crystal  space group  theory  resistivity times mean free path along worst axis [×10⁻¹⁶ Ω m²]
RuPt2  #139  DFT (r2SCAN)  9.10
SrZn5Ga7  Imm2  DFT (r2SCAN)  13.2
SrPt5Ga3  #63  DFT (r2SCAN)  29.5
Y2Rh3PtGa4  #115  DFT (r2SCAN)  24.7